Calculated properties

compound & symmetry & method & unit cell volume (Z = 2) [Å³] \\
\hline
Ag1 As4 Ba4 Li3 & Imm2 & PET-MAD-S 1.6 (machine-learned potential) & 656.0 \\